Simulation summary

formula & symmetry & case & functional & remark & result \\
\hline
beta-FeSi$_{2}$ & - & N incorporated on the Si sublattice, site 16g at 0.13 0.23 0.45 & r2SCAN with HSE06 band edges & - & 0–0 transition energy for electron capture starting from charge state 0 0.92 eV; lattice relaxation energy for electron capture by the 0 charge state 0.19 eV; average phonon energy ⟨ħω⟩ for electron trapping at a defect of charge 0 40 meV; lower bound on the electron–phonon coupling strength (Huang–Rhys S) for electron capture at defect charge 0 4.8; classical electron capture barrier for charge state 0 0.69 eV; emission peak energy for radiative electron capture in charge state 0 0.73 eV \\
SrAs2O6 & P-31m & interstitial H & r2SCAN with HSE06 band edges & - & zero-phonon line (ZPL) for hole capture at q = -1 4.45 eV; Franck–Condon shift for hole capture at charge -1 1.41 eV; emission maximum assuming radiative hole capture by a center of charge -1 3.05 eV; PL band width W(300 K) for hole capture by the -1 state 0.75 eV \\
WCaBa$_{2}$O$_{6}$ & I4/m & vanadium incorporated on the W sublattice & r2SCAN with HSE06 band edges & further charges may be stable & 0–0 transition energy for electron capture starting from charge state 0 3.00 eV; lattice relaxation energy for electron capture by the 0 charge state 1.42 eV; average phonon energy ⟨ħω⟩ for electron trapping at a defect of charge 0 53 meV; lower bound on the electron–phonon coupling strength (Huang–Rhys S) for electron capture at defect charge 0 26.8; classical electron capture barrier for charge state 0 0.44 eV; emission peak energy for radiative electron capture in charge state 0 1.58 eV \\
InP & - & Ti interstitial & r2SCAN+rVV10 with HSE06 band edges & further charges may be stable & 0–0 transition energy for electron capture starting from charge state +3 0.91 eV; lattice relaxation energy for electron capture by the +3 charge state 0.18 eV; average phonon energy ⟨ħω⟩ for electron trapping at a defect of charge +3 31 meV; lower bound on the electron–phonon coupling strength (Huang–Rhys S) for electron capture at defect charge +3 5.8; classical electron capture barrier for charge state +3 0.73 eV; emission peak energy for radiative electron capture in charge state +3 0.73 eV \\